DFT results

| Compound | Symmetry | Method | Electronic mean free path ℓ at T = 300 K calculated with r²SCAN [nm] |
|---|---|---|---|
| Na2CaAu2 | P4_2/mnm, #136 | phonons alone in r2SCAN, at 300 K | 11.4 |
| BaLaSn | I4/mmm, #139 | phonons alone in r2SCAN, at 300 K | 4.1 |
| Ag2Au9In | C2/m, #12 | phonons alone in r2SCAN, at 300 K | 16.7 |